the study of adsorption in HSE06 (starting from r2SCAN's structures) gives a (1 1 0) slab of Ti-Pd compound TiPd₈ (I4/mmm) (slab: large) an O adsorption energy (HSE06) of 1.50 eV, an E_ads of CO (HSE06) of -1.72 eV and a difference in adsorption energy (O minus CO) at the HSE06 level of 3.22 eV.